DFT results

CaMn2F6 in P42/mnm
functional: r2SCAN+U
u_rms of Ca along c at 298 K: 0.087 Å
r.m.s. amplitude of thermal vibration of Ca transverse to the c-axis at T = 298 K: 0.109 Å
u_rms of Mn along c at 298 K: 0.084 Å
r.m.s. amplitude of thermal vibration of Mn transverse to the c-axis at T = 298 K: 0.100 Å
u_rms of F along c at 298 K: 0.109 Å
r.m.s. amplitude of thermal vibration of F transverse to the c-axis at T = 298 K: 0.139 Å